Simulation summary

PBEsol+DMFT gives TaNb2SiGe5 (space group C2) (biaxial ε∥ = -1.2%, (001) plane) a Sommerfeld coefficient γ of 10.935 mJ/(mol K²). PBEsol+DMFT gives Ga2Cr2Lu (space group I4/mmm) a Sommerfeld coefficient γ of 12.270 mJ/(mol K²). PBEsol+DMFT gives cubic trivanadium silicide (V3Si) a Sommerfeld coefficient γ of 25.180 mJ/(mol K²). Measurements on it find a Sommerfeld coefficient of 52.8 mJ/(mol K²) (A15). PBEsol+DMFT predicts that TiWO4 (space group I4_1md) has a Sommerfeld coefficient γ of 8.520 mJ/(mol K²). PBEsol+DMFT predicts that YCo2Si2 (space group I4/mmm) (at 10 GPa) has a Sommerfeld coefficient γ of 7.555 mJ/(mol K²). PBEsol+DMFT predicts that Co3Fe (space group Pmmn) (under 5 GPa pressure) has a Sommerfeld coefficient γ of 43.72 mJ/(mol K²). PBEsol+DMFT gives a BiNi2LaAs(100) slab (space group P4/nmm) (film thickness 4.4 Å) a Sommerfeld coefficient γ of 8.180 mJ/(mol K²). PBEsol+DMFT predicts that VCu3 (space group Fm-3m) has a Sommerfeld coefficient γ of 11.164 mJ/(mol K²). PBEsol+DMFT predicts that Zn2AuNb (space group Cmmm) has a Sommerfeld coefficient γ of 3.828 mJ/(mol K²). PBEsol+DMFT gives a (100) surface slab of Co3Ru2 (parent-cubic {211} orientation, thickness of about 11 Å, with replacement of the outermost ruthenium by silver) a Sommerfeld coefficient γ of 37.490 mJ/(mol K²). PBEsol+DMFT gives Ni4CaSb2 (space group R-3m) a Sommerfeld coefficient γ of 13.048 mJ/(mol K²). PBEsol+DMFT gives CoVCrSi (space group F-43m) a Sommerfeld coefficient γ of 1.092 mJ/(mol K²). PBEsol+DMFT predicts that AgNi2AlTe4 (space group I-42m) (on the lattice of AgZn2AlTe4) has a Sommerfeld coefficient γ of 26.064 mJ/(mol K²). PBEsol+DMFT gives ordered Hf0.25Zr0.75CoPdIn (space group P-43m) a Sommerfeld coefficient γ of 27.276 mJ/(mol K²). PBEsol+DMFT predicts that TiAsSe4 (space group P2/m) has a Sommerfeld coefficient γ of 6.564 mJ/(mol K²). PBEsol+DMFT gives an InTi4MgN2(11-20) slab (space group P-6m2) (film thickness 6.1 Å) a Sommerfeld coefficient γ of 21.856 mJ/(mol K²). PBEsol+DMFT gives Al4Ir2Co (space group C2/m) a Sommerfeld coefficient γ of 15.365 mJ/(mol K²). PBEsol+DMFT predicts that ordered Ta0.5Nb0.5PtS3Se (space group Cm) has a Sommerfeld coefficient γ of 7.392 mJ/(mol K²). PBEsol+DMFT gives Pt3V (space group Pm-3m) (uniaxially strained by -1.5% along [001]) a Sommerfeld coefficient γ of 42.80 mJ/(mol K²). PBEsol+DMFT predicts that AuNi5 (space group Cmmm) has a Sommerfeld coefficient γ of 120.12 mJ/(mol K²). PBEsol+DMFT predicts that Ti6AlGaC2 (space group Fm-3m) has a Sommerfeld coefficient γ of 15.11 mJ/(mol K²). PBEsol+DMFT gives an atomically thin sheet of SnNi2Te2 (space group P6_3/mmc) (3L) a Sommerfeld coefficient γ of 8.025 mJ/(mol K²). PBEsol+DMFT predicts that the (11-20) surface of Ir3RhCo4 (space group R3m) (5.3 Å film) has a Sommerfeld coefficient γ of 170.32 mJ/(mol K²). PBEsol+DMFT gives VP (space group P-6m2) a Sommerfeld coefficient γ of 1.606 mJ/(mol K²). PBEsol+DMFT gives AgCr6Se8 (space group R-3) a Sommerfeld coefficient γ of 43.39 mJ/(mol K²). PBEsol+DMFT gives an Al2Ti6C(111) slab (space group Fm-3m) (film thickness 9.4 Å) a Sommerfeld coefficient γ of 41.301 mJ/(mol K²). PBEsol+DMFT gives barium ruthenate (BaRuO3) (space group P6_3mc) (biaxial ε∥ = -3%, (10-10) plane) a Sommerfeld coefficient γ of 36.580 mJ/(mol K²). PBEsol+DMFT predicts that Ti2TaPb3O9 (space group P-3m1) (lattice fixed to that of Ba3TaTi2O9) has a Sommerfeld coefficient γ of 15.51 mJ/(mol K²). PBEsol+DMFT predicts that Ni2Co4Ir (space group R3m) (biaxial ε∥ = -1%, (0001) plane) has a Sommerfeld coefficient γ of 110.04 mJ/(mol K²). PBEsol+DMFT gives MoRu3Al2 (space group Cmmm) a Sommerfeld coefficient γ of 5.292 mJ/(mol K²). PBEsol+DMFT gives YNiHgSn2 (space group I-4m2) a Sommerfeld coefficient γ of 3.825 mJ/(mol K²). PBEsol+DMFT gives a Rh2SrB2(010) slab (space group Fddd) (film thickness 7.0 Å) a Sommerfeld coefficient γ of 4.605 mJ/(mol K²).